Computed values

Formula, Symmetry, Case, Method, Result, observed
cotunnite-type CaH2, Pnma, -, "r²SCAN, harmonic, at constant volume", harmonic heat capacity CV at 298 K (r2SCAN) 37.8 J/(mol K), heat capacity 41 J/(mol K) (298.15 K)
AuSnIrS3, Cmcm, -, r2SCAN, E_hull 84 meV per atom; cohesive energy of the solid 4.15 eV per atom; DOS(EF) 0.30 per eV per atom; band value of the electronic specific heat coefficient 4.20 mJ/(mol K²); mass density 8.12 g/cc; formation energy with SOC -0.368 eV per atom, -
AlGaNi, F4̄3m, -, PBEsol+DMFT, linear specific heat coefficient γ 2.997 mJ/(mol K²), -
CuMgP, P4/nmm, -, r2SCAN, S(298.15 K) 89.01 J/(mol K), -
NbTa₃As₄Se₄, C2, -, PBEsol+DMFT, linear specific heat coefficient γ 15.11 mJ/(mol K²), -
InCuS₂, Pna2₁, -, r2SCAN, constant-volume heat capacity at 50 K 30.8 J/(mol K); constant-volume heat capacity at 100 K 57.2 J/(mol K); constant-volume heat capacity at 200 K 83.2 J/(mol K); constant-volume heat capacity at 298 K 91.6 J/(mol K); constant-volume heat capacity at 600 K 97.6 J/(mol K); constant-volume heat capacity at 1000 K 98.8 J/(mol K), -
alpha-VIr, Cmmm, -, PBEsol+DMFT, linear specific heat coefficient γ 4.638 mJ/(mol K²), -
RuZn7, Fm-3m, -, PBEsol+DMFT, linear specific heat coefficient γ 9.168 mJ/(mol K²), -
La₂CaTe₄, I4̄2d, -, r²SCAN+rVV10, S_vib at 50 K 52.5 J/(mol K); S_vib at 100 K 136.5 J/(mol K); S_vib at 200 K 245.7 J/(mol K); S_vib at 298 K 313.6 J/(mol K); S_vib at 600 K 434.0 J/(mol K); S_vib at 1000 K 522.9 J/(mol K), -
LaRu2Ge2, I4/mmm, -, r2SCAN, E_hull 0.0 meV per atom; cohesive energy of the solid 5.59 eV per atom; DOS(EF) 0.38 per eV per atom; band value of the electronic specific heat coefficient 4.50 mJ/(mol K²); mass density 8.58 g/cc, -
Pt₂RhV, Ama2, -, r2SCAN, E_hull 14 meV per atom; cohesive energy of the solid 5.85 eV per atom; DOS(EF) 0.76 per eV per atom; band value of the electronic specific heat coefficient 7.16 mJ/(mol K²); mass density 15.81 g/cc; formation energy with SOC -0.475 eV per atom, -
MgMnGe2O6, C2/c, -, r²SCAN+U, constant-volume heat capacity at 50 K 21 J/(mol K); constant-volume heat capacity at 100 K 69 J/(mol K); constant-volume heat capacity at 200 K 142 J/(mol K); constant-volume heat capacity at 298 K 182 J/(mol K); constant-volume heat capacity at 600 K 227 J/(mol K); constant-volume heat capacity at 1000 K 241 J/(mol K), -
Pd₈Ge₂P, C2/m, -, r2SCAN, E_hull 19 meV per atom; cohesive energy of the solid 4.47 eV per atom; DOS(EF) 0.31 per eV per atom; band value of the electronic specific heat coefficient 8.1 mJ/(mol K²); mass density 10.44 g/cc, -
Ga₂Ni₂Mg, P4/mbm, -, r2SCAN, E_hull 70 meV per atom; cohesive energy of the solid 3.66 eV per atom; DOS(EF) 0.28 per eV per atom; band value of the electronic specific heat coefficient 3.30 mJ/(mol K²); mass density 6.93 g/cc, -
Fe3In4, C2/m, at 8 GPa, PBEsol+DMFT, linear specific heat coefficient γ 96.88 mJ/(mol K²), -
UEu₂F₈, I4/mmm, -, r²SCAN+U, E_hull 71 meV per atom; DOS(EF) 1.34 per eV per atom; band value of the electronic specific heat coefficient 34.8 mJ/(mol K²); mass density 6.16 g/cc; D(EF) with spin-orbit interaction 1.33 per eV per atom, -
BaSr₂P₂O₈, R3̄m, -, r2SCAN, constant-volume heat capacity at 50 K 53 J/(mol K); constant-volume heat capacity at 100 K 118 J/(mol K); constant-volume heat capacity at 200 K 188 J/(mol K); constant-volume heat capacity at 298 K 229 J/(mol K); constant-volume heat capacity at 600 K 287 J/(mol K); constant-volume heat capacity at 1000 K 309 J/(mol K), -
WNiSe₄, P2/c, -, PBEsol+DMFT, linear specific heat coefficient γ 10.908 mJ/(mol K²), -
FeAsO₄, Imma, -, r²SCAN+U, constant-volume heat capacity at 50 K 13.8 J/(mol K); constant-volume heat capacity at 100 K 43.2 J/(mol K); constant-volume heat capacity at 200 K 84.6 J/(mol K); constant-volume heat capacity at 298 K 108.0 J/(mol K); constant-volume heat capacity at 600 K 135.6 J/(mol K); constant-volume heat capacity at 1000 K 144.0 J/(mol K), FeAsO4 (phase not stated): heat capacity 117.05 J/(mol K) (298 K)
MoCu3S4, P-43m, -, PBEsol+DMFT, linear specific heat coefficient γ 34.232 mJ/(mol K²), -
InNiNb, F4̄3m, -, r2SCAN, constant-volume heat capacity at 50 K 16.2 J/(mol K); constant-volume heat capacity at 100 K 43.8 J/(mol K); constant-volume heat capacity at 200 K 64.5 J/(mol K); constant-volume heat capacity at 298 K 69.9 J/(mol K); constant-volume heat capacity at 600 K 73.5 J/(mol K); constant-volume heat capacity at 1000 K 74.4 J/(mol K), -
high-temperature monoclinic CrI₃, -, -, r²SCAN+U+rVV10, S_vib at 50 K 34.0 J/(mol K); S_vib at 100 K 78.0 J/(mol K); S_vib at 200 K 137.6 J/(mol K); S_vib at 298 K 175.2 J/(mol K); S_vib at 600 K 243.6 J/(mol K); S_vib at 1000 K 294.4 J/(mol K), CrI3 (P3121): standard entropy 199.6 J/(mol K) (298.15 K)
Ti₂ZrO, Cmmm, -, "r²SCAN, harmonic, at constant volume", harmonic heat capacity CV at 298 K (r2SCAN) 85.2 J/(mol K), -
Ga₇Cu₄La₃, C2/m, -, r2SCAN, E_hull 93 meV per atom; cohesive energy of the solid 3.86 eV per atom; DOS(EF) 0.47 per eV per atom; band value of the electronic specific heat coefficient 15.4 mJ/(mol K²); mass density 7.26 g/cc, -
ZnAg₅Sb, P4/mmm, -, r2SCAN, E_hull 118 meV per atom; cohesive energy of the solid 2.53 eV per atom; DOS(EF) 0.36 per eV per atom; band value of the electronic specific heat coefficient 5.95 mJ/(mol K²); mass density 8.96 g/cc; formation energy with SOC 0.090 eV per atom, -
IrY₆Se₃S₂, C2/m, -, r2SCAN, E_hull 18 meV per atom; cohesive energy of the solid 5.71 eV per atom; DOS(EF) 0.40 per eV per atom; band value of the electronic specific heat coefficient 11.3 mJ/(mol K²); mass density 6.09 g/cc; formation energy with SOC -1.933 eV per atom, -
Zn₆ZrY₂, P6/mmm, -, r2SCAN, E_hull 35 meV per atom; cohesive energy of the solid 2.92 eV per atom; DOS(EF) 0.52 per eV per atom; band value of the electronic specific heat coefficient 10.89 mJ/(mol K²); mass density 6.48 g/cc, -
AlBiTeO₆, P312, -, r2SCAN, S_vib at 50 K 13.5 J/(mol K); S_vib at 100 K 42.3 J/(mol K); S_vib at 200 K 105.3 J/(mol K); S_vib at 298 K 162.9 J/(mol K); S_vib at 600 K 293.4 J/(mol K); S_vib at 1000 K 401.4 J/(mol K), -
Al₂MgSc, P4/mmm, -, "r²SCAN+rVV10, harmonic, at constant volume", harmonic heat capacity CV at 298 K (r2SCAN) 89.6 J/(mol K), -
Zn₃NbZr₄, P4/mmm, -, r2SCAN, E_hull 34 meV per atom; cohesive energy of the solid 4.41 eV per atom; DOS(EF) 0.76 per eV per atom; band value of the electronic specific heat coefficient 14.40 mJ/(mol K²); mass density 7.16 g/cc, -
Y2CuHfO6, Pbcn, -, "PET-OMat, harmonic, at constant volume, on a structure that the potential relaxed and DFT didn't", harmonic vibrational heat capacity at T = 298 K using a machine-learning force field (MLFF) 203 J/(mol K), -
RuLiO₄, Cmcm, -, r2SCAN, E_hull 73 meV per atom; cohesive energy of the solid 4.37 eV per atom; DOS(EF) 0.64 per eV per atom; band value of the electronic specific heat coefficient 9.06 mJ/(mol K²); mass density 3.74 g/cc, -